Simulation summary

When cubic Sc$_{3}$Rh$_{4}$Ga$_{8}$ [Fm$\bar{3}$m] is calculated with r²SCAN, the nearest neighbours (Rh–Ga) is 2.55 Å, the nearest neighbours (Sc–Ga) is 2.75 Å and the nearest neighbours (Sc–Rh) is 2.80 Å.
When tetragonal ordered Cs$_{0.6}$Na$_{0.4}$I$_{0.6}$Br$_{0.4}$ [I4/mmm] is calculated with r2SCAN+rVV10, the mean electron effective mass is 0.36 m_e.
We ran PBE0 on a germanium substitutional on yttrium paired with a nitrogen substitutional on oxygen (GeY–NO) in bixbyite Y$_{2}$O$_{3}$ and found that its transition level above valence band (+4/+3) is 1.65 eV, its transition level above valence band (+3/+1) is 2.23 eV, its transition level above valence band (+1/0) is 2.48 eV and its transition level above valence band (0/-2) is 4.49 eV.
When monoclinic ordered Ta$_{0.5}$Nb$_{0.5}$As$_{2}$ [P2/c] ((2+2) SL) is calculated with PBEsol, the calculated band gap is 0.00 eV.
We ran HSE06 on tetragonal K$_{3}$MgBr$_{5}$ [I4/mcm] and found that its calculated least direct gap is 4.97 eV and its calculated band gap with spin-orbit coupling is 4.74 eV.
When NbFeSn [F-43m] is calculated with r2SCAN with spin–orbit coupling, the orbital moments (spins along a, Nb) is -0.013 μB and the orbital moments (spins along a, Fe) is 0.044 μB.
We ran r²SCAN on orthorhombic Fe$_{3}$Co(101) [Immm] (Fe-terminated, with Fe and Fe beneath) and found that its work function is 3.90 eV.
We ran r²SCAN on BaH₄Pt [Immm] (at a temperature of 300 K) and found that its cubic forces at classical thermal displacements percent of harmonic is 20.